[r2SCAN+rVV10] Cs2Lu2Sb2S (No. 139): permittivity at 633 nm (ε1) = 8.0, permittivity at 633 nm (ε2) = 6.3